DFT results

intermetallic Ni5Zn3 (Cmmm)
functional: DFT (r2SCAN)
second-order elastic constant C11: 205 GPa
second-order elastic constant C12: 168 GPa
second-order elastic constant C13: 166 GPa
second-order elastic constant C22: 243 GPa
second-order elastic constant C23: 131 GPa
second-order elastic constant C33: 247 GPa

intermetallic Mg15In (P-6m2)
functional: DFT (r2SCAN)
real permittivity ε′ at 633 nm: -33
imaginary part of the dielectric function at 633 nm: 11

diamond cubic Si (Fd-3m), Al on Si's site next to interstitial H
functional: hybrid DFT (HSE06)
remark: shallow levels aren't counted
lowest-energy charge state throughout the bandgap: 0 e

film of R-3m Sr3V2O8(01-12) on P-4m2 Si3Ge(112) [diamond structure (110)]
functional: r2SCAN+rVV10 with HSE06 band edges
band offset VBM(Sr3V2O8) − VBM(Si3Ge): -4.02 eV
band offset CBM(Sr3V2O8) − CBM(Si3Ge): 0.390 eV

K2Si4O9 (P-1)
functional: DFT (r2SCAN)
compression modulus: 24 GPa

Ra2CdRuO6 (radium cadmium ruthenium oxide) (Fm-3m)
functional: DFT (r2SCAN)
electronic density of states N(E_F) with SO coupling: 0.50 per eV per atom

Hg4InGa7O16 (mercury indium gallium oxide) (C2/m)
functional: derived from HSE06 and from an estimate of the branch point (r2SCAN+rVV10)
shifted branch-point energy relative to the conduction band minimum: 0.93 eV

intermetallic Ti4Ru3Al (Pmmm)
functional: DFT (r2SCAN)
aluminum electric field gradient (V_zz): -0.36 ×10²¹ V/m²
electric field gradient asymmetry η at the aluminum nucleus: 0.97
magnitude of the Al quadrupole coupling constant: 1.28 MHz
highest zero-field quadrupole resonance frequency of the Al nuclei: 0.339 MHz

Mg5Pd6Au (Immm)
functional: DFT (r2SCAN)
plasma energy: 5.73 eV
rms Fermi velocity ⟨v_F²⟩^(1/2): 9.86 ×10⁵ m/s
ρλ: 15.4 ×10⁻¹⁶ Ω m²
smallest principal plasma frequency: 4.98 eV
Drude plasma energy (maximum over directions): 6.73 eV
ρλ product along the best axis: 11.5 ×10⁻¹⁶ Ω m²

C12H10Br2Te (I4_1)
functional: r2SCAN+rVV10 shifted to the HSE06 gap
static index of refraction (electronic only): 1.99
electronic contribution to the dielectric constant: 3.97
index of refraction at 589 nm: 2.09
Δn (long-wavelength limit): 0.210
refractive-index anisotropy at 589 nm: 0.267
V_d: 13

Hf2ZrTaN4 (hafnium zirconium tantalum nitride) (Pmm2)
functional: PET-MAD-S 1.6 (machine-learned potential)
lowest optical phonon frequency at Γ (imaginary shown as negative): 127.1 cm-1

AgAlSe2 (P3m1), on the lattice of AgAlS2
functional: MACE-MPA-0+D3(BJ) (machine-learned potential)
lowest optical phonon frequency at Γ (imaginary shown as negative): 63.44 cm-1

NASICON-type KO12P3Sn2
functional: DFT (r2SCAN)
max. phonon frequency: 1232 cm-1
highest longitudinal-optic mode frequency at the Brillouin zone centre: 1232 cm-1
mean vibrational frequency: 483 cm-1
Debye temperature Θ_D based on the mean phonon frequency ⟨ω⟩: 927 K
largest phonon band gap: 353 cm-1
E_ZPE: 89.9 meV/atom

As2Ba3GaLiO5Sc2(1 0 0) (I-4m2)
functional: DFT (r2SCAN)
E_vac − E_F: 2.86 eV

La2RhTe (R-3m)
functional: r2SCAN+rVV10
second-order elastic constant C11: 101 GPa
second-order elastic constant C12: 43.8 GPa
second-order elastic constant C13: 49.1 GPa
second-order elastic constant C33: 105 GPa
second-order elastic constant C44: 29.1 GPa
second-order elastic constant C14: 8.8 GPa

Ga2SiSe (I-42d)
functional: hybrid DFT (HSE06)
calculated minimum direct energy gap: 1.85 eV
calculated band gap with SOC: 1.66 eV